Calculated properties

We ran r²SCAN+D3(BJ) on a 2D sheet of ZrHf<sub>2</sub>Se<sub>4</sub>Te<sub>2</sub> (space group Cm, monoclinic) (number of layers: 1) and found that its VBM depth below vacuum is 5.16 eV.
When the (11-20) face of cesium dibromoiodate(I) (space group R-3m, rhombohedral) (12.8 Å thick film) is calculated with vdW-DF3-opt1, the VBM depth below vacuum is 5.91 eV.
We ran r2SCAN on the (111) face of HgRb2AsBr6 (space group Fm-3m, no. 225) and found that its VBM depth below vacuum is 6.12 eV.
When a 2D sheet of ordered In<sub>0.5</sub>Al<sub>0.5</sub>Cl<sub>3</sub> (space group C2, monoclinic) (3 ML) is calculated with r²SCAN+D3(BJ), the VBM depth below vacuum is 8.27 eV.
When a sheet of Bi2Sb2S3Te3 (space group Pm) (1 layer) is calculated with LDA, the VBM depth below vacuum is 5.46 eV.
When Ga<sub>2</sub>BeO<sub>4</sub>(101) surface (space group I-42d, tetragonal) is calculated with r2SCAN, the VBM depth below vacuum is 6.61 eV.
We ran r²SCAN+rVV10 on the (012) surface of Sb2S6O21 (space group P-1) (ending in O (out of SbSO) over SO (out of SO4), 2 O, Sb (out of SbO), half a plane of O, O (out of SbO), SO, S, 3 O (out of SO4), O, 3 O, O, S2O6, SbS (out of SbSO) and SbSO, from the bulk band edges) and found that its VBM depth below vacuum is 8.69 eV.
When the (11-20) surface of BaBPO5 (space group P3221) (ending in 2 O over 2 O, Ba2P2, 2 O, B, O, 2 O and 2 O, from the bulk band edges) is calculated with HSE06, the VBM depth below vacuum is 8.00 eV.
When Al<sub>4</sub>Sc<sub>2</sub>Sr<sub>6</sub>O<sub>15</sub>(201) surface (space group C2, monoclinic) (terminated by O (out of SrAlO) over SrAl (out of SrAlO) and O, from the bulk band edges) is calculated with HSE06, the VBM depth below vacuum is 7.93 eV.
When Tl<sub>5</sub>Te<sub>2</sub>Cl(101) surface (space group I4/mcm, tetragonal) (terminated by a half layer of Tl over Te, Tl, Cl, Tl, Te and 3 Tl, from the bulk band edges) is calculated with r²SCAN+rVV10, the VBM depth below vacuum is 3.83 eV.
When the (101) surface of Ag2HgSiS4 (space group I-42m) (ending in half a plane of Hg over S, from the bulk band edges) is calculated with r2SCAN, the VBM depth below vacuum is 5.52 eV.
When the (100) surface of Cs2NiH4 (space group I4/mmm) (6.1 Å film) is calculated with HSE06, the VBM depth below vacuum is 3.98 eV.